Compound  Symmetry  Theory  Remark  Result
Cd2Zn3SeTe4  R3m  PET-OMAD-S+D3(BJ) (machine-learned potential)  -  conventional cell volume (hexagonal axes) 845.6 Å³; number of atoms in the cell 30
SnGe3  Pmn21  DFT-HSE06  -  conventional cell volume 206.1 Å³; number of formula units Z 2
Al2Fe3La  Cmmm  DFT-r2SCAN  -  conventional cell volume (Z = 2) 205.9 Å³
Rb2SeF6  Fm-3m  DFT-r2SCAN  -  conventional cell volume (36 atoms) 639.0 Å³
CdAgSr2  P21/m  DFT-r2SCAN  -  conventional cell volume 270.1 Å³; number of formula units Z 2; volume per atom 33.76 Å³
BiCl3  P21/c  r2SCAN+D4  -  conventional cell volume 419.4 Å³; number of formula units Z 4
La3LuO  Pm-3m  DFT-HSE06  -  conventional cell volume (5 atoms) 138.7 Å³
RuFeBa4O8  Cmmm  r2SCAN+U  -  conventional cell volume (28 atoms) 432.9 Å³
CuAl3  P63/mmc  DFT-PBEsol  -  conventional cell volume (Z = 2) 118.2 Å³
TiCrSb2  P-3m1  PW91  doubtful  conventional cell volume (4 atoms) 86.49 Å³
MoTiCaO5  Pmn21  DFT-r2SCAN  -  conventional cell volume 210.7 Å³; number of atoms in the cell 16; volume per atom 13.17 Å³
Pt2GeSi  Pmn21  DFT-PBEsol  -  conventional cell volume 124.2 Å³; number of formula units Z 2